Simulation summary

Task: estimate the HSE06 result for Ba2PrGaSe5 in Cmc2_1.
Answer: mean mass of the heavier carrier in HSE06 0.692 mₑ